Simulation summary

With GGA-PBE, we obtain for Mg3CdAg4 (Im-3m) a unit cell volume (16 atoms) of 300.1 Å³.